Computed values

We ran PBEsol on SnGeSi4 in Imm2, No. 44 and found that its mean atomic volume is 22.6 Å³/atom.
We ran MACE-MPA-0 (machine-learned potential) on Cd2BiSbO6 in R-3 and found that its mean atomic volume is 14.2 Å³/atom.
When AlIn3As2P2 in Pmm2, No. 25 is calculated with AM05, the mean atomic volume is 25.5 Å³/atom.
We ran HSE06+D3 on FeB-type PtY and found that its mean atomic volume is 20.9 Å³/atom.
We ran vdW-DF3-opt1 on Ba5As2OTe in P4/mmm, No. 123 and found that its mean atomic volume is 34.9 Å³/atom.
When K2CdGeS4 in I-4 is calculated with PBEsol, the mean atomic volume is 26.4 Å³/atom.
When ordered In0.2Al0.8P in I-4, No. 82 is calculated with r2SCAN, the mean atomic volume is 21.5 Å³/atom.
We ran HSE06 on ZnLaSiH in P3m1, No. 156 and found that its mean atomic volume is 17.0 Å³/atom.
We ran r2SCAN on BiY in P-6m2, No. 187 and found that its mean atomic volume is 32.7 Å³/atom.
When C3H9ClPb in P21/m, No. 11 (pressure: 4 GPa) is calculated with PET-OMAD-S+D3(BJ) (machine-learned potential), the mean atomic volume is 8.7 Å³/atom.
We ran r2SCAN+rVV10 on RbAg2CuBr4 in Pmn21 and found that its mean atomic volume is 28.0 Å³/atom.
We ran r2SCAN on RuNi4Pr in Cmmm, No. 65 and found that its mean atomic volume is 14.8 Å³/atom.